When cadmium monoantimonide in #61 is calculated with vdW-DF-cx, the unit cell volume is 466.3 Å³ and the number of formula units Z is 8.